DFT results

formula  symmetry  functional  absorption of a small sphere in water (400 to 700 nm) [μm²/μm³]  absorption of a small sphere in water (700 to 1350 nm) [μm²/μm³]
YScMg4  F-43m, no. 216  DFT-r2SCAN  22  7.5
Au12In3Al  P4/mmm, no. 123  DFT-r2SCAN  24  2.7
Rh4Zn  I4/m, no. 87  DFT-r2SCAN  8.2  1.8
MgIn2Ga4  Cmmm, no. 65  DFT-r2SCAN  4.2  1.1
Zr2NiAs2  P6_3/mmc, no. 194  DFT-r2SCAN  15  4.6
YScHf  Cmcm, no. 63  DFT-r2SCAN  16  5.6
ScRh2  Fd-3m, no. 227  DFT-r2SCAN  11  2.7
NdIrIn2  Cmcm, no. 63  DFT-r2SCAN  13  6.0
ScZrCS  P6_3mc, no. 186  DFT-r2SCAN  13  10
La4Sb3N2  C2/m, no. 12  r²SCAN+rVV10  10  6.4
Ba3Cu2Ga2  C2/m  DFT-r2SCAN  29  6.2
CaRu2SiAs  I4mm, no. 107  DFT-r2SCAN  16  7.8
HfSbSe4  C2/m, no. 12  r²SCAN+rVV10  8.6  4.2
YZn2Ga  P6_3/mmc, no. 194  DFT-r2SCAN  11  3.1
ZrMo5  C2/m, no. 12  DFT-r2SCAN  9.7  3.7
Ba2Pt3AgGa4  P-4m2, no. 115  DFT-r2SCAN  26  5.5